First-principles data

## W6PCl17 (C2, #5)
r²SCAN+U+rVV10 results
magnetic moment per atom: 0.00 μB/atom

## GaCu2BS4 (I-4, #82)
HISS results
theoretical band-gap energy: 3.52 eV

## V3Ta2HfN6 (P-6m2, #187)
GGA-PBEsol results
lowest q = 0 optical phonon frequency ν_opt (minus sign if imaginary): 71.53 1/cm
ρph(300 K) in the ab plane: 23.56 μΩ-cm
electron-phonon coupling constant λ: 0.280
electronic MFP λe (T = 300 K): 6.534 nm

## W3TaS5Te3 (P3m1, #156)
HSE06+D3(BJ) results
near-Fermi-level density of states (DOS, window half-width ≈ 0.4 eV): 0.168 states/eV per atom